- Bi2Rh (P-1): r2SCAN + spin-orbit coupling (remark: The undoped crystal's own electrons and holes change the coefficient by 10 μV/K or more up to 10²¹ per cm³ at 300 K, up to 10²¹ at 600 K and up to 10²¹ at 900 K, and the second set's often at heavier doping and lower temperature too. Those values hang on the overlap, and on giving electrons and holes the same relaxation time. HSE06 gives these bands no gap) intrinsic charge-carrier density (ni, 300 K) 3.2e+20 cm⁻³, intrinsic charge-carrier density (ni, 600 K) 4.3e+20 cm⁻³, intrinsic charge-carrier density (ni, 900 K) 6e+20 cm⁻³
- paraelectric antimony sulfide iodide: r2SCAN + spin-orbit coupling intrinsic charge-carrier density (ni, 900 K) 9.5e+15 cm⁻³
- AgCuIn2S8Sn2 (Imm2): r2SCAN + spin-orbit coupling (remark: The undoped crystal's own electrons and holes change the coefficient by 10 μV/K or more up to 10¹⁸ per cm³ at 600 K and up to 10¹⁹ at 900 K, and the second set's often at heavier doping and lower temperature too. Those values, of which some even have their sign reversed, hang on the gap, and on giving electrons and holes the same relaxation time. r2SCAN usually makes a gap too narrow. HSE06 gives these bands a gap of 1.38 eV) intrinsic charge-carrier density (ni, 600 K) 7.7e+16 cm⁻³, intrinsic charge-carrier density (ni, 900 K) 1.9e+18 cm⁻³
- AuS2Sb2 (P2_1/m): HSE06 + spin-orbit coupling intrinsic charge-carrier density (ni, 300 K) 3.4e+21 cm⁻³, intrinsic charge-carrier density (ni, 600 K) 3.4e+21 cm⁻³, intrinsic charge-carrier density (ni, 900 K) 3.4e+21 cm⁻³
- AlTe (P63/mmc): HSE06 + spin-orbit coupling intrinsic charge-carrier density (ni, 900 K) 1.8e+16 cm⁻³
- ordered Ge0.4375Si0.5625 (P1): r2SCAN + spin-orbit coupling (remark: The undoped crystal's own electrons and holes change the coefficient by 10 μV/K or more up to 10¹⁹ per cm³ at 900 K, and the second set's often at heavier doping and lower temperature too. Those values hang on the gap, and on giving electrons and holes the same relaxation time. r2SCAN usually makes a gap too narrow. HSE06 gives these bands a gap of 1.00 eV) intrinsic charge-carrier density (ni, 600 K) 8e+16 cm⁻³, intrinsic charge-carrier density (ni, 900 K) 1.5e+18 cm⁻³
- rocksalt zinc(II) oxide (Fm-3m): r2SCAN + spin-orbit coupling intrinsic charge-carrier density (ni, 900 K) 9.3e+15 cm⁻³
- ordered Mg0.25Hg0.75Te (I-42m): HSE06 + spin-orbit coupling intrinsic charge-carrier density (ni, 300 K) 7.1e+13 cm⁻³, intrinsic charge-carrier density (ni, 600 K) 4.1e+16 cm⁻³, intrinsic charge-carrier density (ni, 900 K) 4.6e+17 cm⁻³
- Ca3HfN6Zr2 (C2/m): HSE06 + spin-orbit coupling intrinsic charge-carrier density (ni, 900 K) 1.3e+16 cm⁻³
- Ga2Ir (Cmcm): HSE06 + spin-orbit coupling intrinsic charge-carrier density (ni, 300 K) 7.3e+21 cm⁻³, intrinsic charge-carrier density (ni, 600 K) 7.3e+21 cm⁻³, intrinsic charge-carrier density (ni, 900 K) 7.3e+21 cm⁻³
- CdGaNd (P-62m): r2SCAN + spin-orbit coupling (remark: The undoped crystal's own electrons and holes change the coefficient by 10 μV/K or more up to 10²⁰ per cm³ at 300 K, up to 10²¹ at 600 K and up to 10²¹ at 900 K, and the second set's often at heavier doping and lower temperature too. Those values, of which some even have their sign reversed, hang on the overlap, and on giving electrons and holes the same relaxation time. r2SCAN can close a real gap. In the DFT code and without spin-orbit coupling, HSE06 gives these bands no gap) intrinsic charge-carrier density (ni, 300 K) 2.5e+20 cm⁻³, intrinsic charge-carrier density (ni, 600 K) 3.1e+20 cm⁻³, intrinsic charge-carrier density (ni, 900 K) 4.3e+20 cm⁻³
- AuSnTb (P6_3mc): HSE06 hybrid DFT intrinsic charge-carrier density (ni, 300 K) 2.2e+20 cm⁻³, intrinsic charge-carrier density (ni, 600 K) 2.5e+20 cm⁻³, intrinsic charge-carrier density (ni, 900 K) 2.8e+20 cm⁻³
- Ba2O3Pt (Immm): r2SCAN + spin-orbit coupling (remark: The undoped crystal's own electrons and holes change the coefficient by 10 μV/K or more up to 10¹⁸ per cm³ at 300 K, up to 10²⁰ at 600 K and up to 10²⁰ at 900 K, and the second set's often at heavier doping and lower temperature too. Those values, of which some even have their sign reversed, hang on the gap, and on giving electrons and holes the same relaxation time. r2SCAN usually makes a gap too narrow. HSE06 gives these bands a gap of 1.71 eV) intrinsic charge-carrier density (ni, 300 K) 4.7e+16 cm⁻³, intrinsic charge-carrier density (ni, 600 K) 6.1e+18 cm⁻³, intrinsic charge-carrier density (ni, 900 K) 3.9e+19 cm⁻³
- AgZn2InTe4 (I-42m): HSE06 + spin-orbit coupling intrinsic charge-carrier density (ni, 900 K) 5.1e+15 cm⁻³
- C3CoN3Sr3 (P6_3/m): HSE06 + spin-orbit coupling intrinsic charge-carrier density (ni, 900 K) 1.2e+16 cm⁻³
- ErAgPb (P-62m): HSE06 hybrid DFT intrinsic charge-carrier density (ni, 300 K) 2.3e+20 cm⁻³, intrinsic charge-carrier density (ni, 600 K) 2.7e+20 cm⁻³, intrinsic charge-carrier density (ni, 900 K) 3.3e+20 cm⁻³
- AsRuSb (Pmn2_1): r2SCAN + spin-orbit coupling (remark: The undoped crystal's own electrons and holes change the coefficient by 10 μV/K or more up to 10¹⁹ per cm³ at 600 K and up to 10²⁰ at 900 K, and the second set's often at heavier doping and lower temperature too. Those values hang on the gap, and on giving electrons and holes the same relaxation time. r2SCAN usually makes a gap too narrow. HSE06 gives these bands a gap of 0.72 eV) intrinsic charge-carrier density (ni, 300 K) 2.5e+16 cm⁻³, intrinsic charge-carrier density (ni, 600 K) 3.9e+18 cm⁻³, intrinsic charge-carrier density (ni, 900 K) 3.1e+19 cm⁻³
- AgGaMgTe3 (Cm): r2SCAN + spin-orbit coupling (remark: The undoped crystal's own electrons and holes change the coefficient by 10 μV/K or more up to 10¹⁸ per cm³ at 600 K and up to 10¹⁹ at 900 K, and the second set's often at heavier doping and lower temperature too. Those values, of which some even have their sign reversed, hang on the gap, and on giving electrons and holes the same relaxation time. r2SCAN usually makes a gap too narrow. HSE06 gives these bands a gap of 0.97 eV) intrinsic charge-carrier density (ni, 300 K) 1.4e+14 cm⁻³, intrinsic charge-carrier density (ni, 600 K) 1.6e+17 cm⁻³, intrinsic charge-carrier density (ni, 900 K) 2.3e+18 cm⁻³
- ZnSe (R3m): r2SCAN + spin-orbit coupling intrinsic charge-carrier density (ni, 900 K) 3.2e+14 cm⁻³
- PtRuSb2Zr2 (I-42d): HSE06 + spin-orbit coupling intrinsic charge-carrier density (ni, 900 K) 1.2e+16 cm⁻³
- Ag2HgSSe3Sn (Cm): HSE06 + spin-orbit coupling intrinsic charge-carrier density (ni, 300 K) 5e+13 cm⁻³, intrinsic charge-carrier density (ni, 600 K) 4.9e+16 cm⁻³, intrinsic charge-carrier density (ni, 900 K) 7e+17 cm⁻³
- ordered CdSnSb0.5P1.5 (C2): r2SCAN + spin-orbit coupling (remark: The undoped crystal's own electrons and holes change the coefficient by 10 μV/K or more up to 10¹⁸ per cm³ at 600 K and up to 10¹⁹ at 900 K, and the second set's often at heavier doping and lower temperature too. Those values, of which some even have their sign reversed, hang on the gap, and on giving electrons and holes the same relaxation time. r2SCAN usually makes a gap too narrow. HSE06 gives these bands a gap of 0.79 eV) intrinsic charge-carrier density (ni, 300 K) 3.3e+14 cm⁻³, intrinsic charge-carrier density (ni, 600 K) 9.3e+16 cm⁻³, intrinsic charge-carrier density (ni, 900 K) 9e+17 cm⁻³
- CaCuScSe3 (P21/m): r2SCAN + spin-orbit coupling (remark: The undoped crystal's own electrons and holes change the coefficient by 10 μV/K or more up to 10¹⁸ per cm³ at 600 K and up to 10¹⁹ at 900 K, and the second set's often at heavier doping and lower temperature too. Those values, of which some even have their sign reversed, hang on the gap, and on giving electrons and holes the same relaxation time. r2SCAN usually makes a gap too narrow. HSE06 gives these bands a gap of 1.21 eV) intrinsic charge-carrier density (ni, 300 K) 6.5e+14 cm⁻³, intrinsic charge-carrier density (ni, 600 K) 4.6e+17 cm⁻³, intrinsic charge-carrier density (ni, 900 K) 5.1e+18 cm⁻³
- Bi3LaMg3 (R-3): r2SCAN + spin-orbit coupling (remark: The undoped crystal's own electrons and holes change the coefficient by 10 μV/K or more up to 10¹⁸ per cm³ at 600 K and up to 10¹⁹ at 900 K, and the second set's often at heavier doping and lower temperature too. Those values hang on the gap, and on giving electrons and holes the same relaxation time. r2SCAN usually makes a gap too narrow. HSE06 gives these bands a gap of 0.48 eV) intrinsic charge-carrier density (ni, 300 K) 1.3e+15 cm⁻³, intrinsic charge-carrier density (ni, 600 K) 6.8e+17 cm⁻³, intrinsic charge-carrier density (ni, 900 K) 6.9e+18 cm⁻³